Computed values

orthorhombic La2InSn (Imma, orthorhombic)
functional: r2SCAN
plasma energy: 2.86 eV
root-mean-square Fermi velocity: 3.95 ×10⁵ m/s
ρ_0λ product: 26.0 ×10⁻¹⁶ Ω m²
lowest plasma frequency ω_p: 2.76 eV
highest plasma frequency ω_p in any direction: 3.04 eV
product of resistivity and electron mean free path along the most favourable axis: 24.0 ×10⁻¹⁶ Ω m²

monoclinic Pd3Cu2In2 (C2/m, monoclinic)
functional: r2SCAN
plasma energy: 7.14 eV
root-mean-square Fermi velocity: 9.59 ×10⁵ m/s
ρ_0λ product: 9.51 ×10⁻¹⁶ Ω m²
lowest plasma frequency ω_p: 6.42 eV
highest plasma frequency ω_p in any direction: 7.78 eV
product of resistivity and electron mean free path along the most favourable axis: 8.39 ×10⁻¹⁶ Ω m²